First-principles data

r2SCAN meta-GGA predicts that Ca4Co2NiC5 in C2/m has a free-carrier plasma frequency of 1.40 eV, a root mean square (RMS) electron velocity on the Fermi surface of 1.76 ×10⁵ m/s, a ρλ of 52.4 ×10⁻¹⁶ Ω m², an ω$_{p}$,min of 0.37 eV, a largest intraband plasma frequency of 2.27 eV and a resistivity × MFP along the best axis of 21.1 ×10⁻¹⁶ Ω m².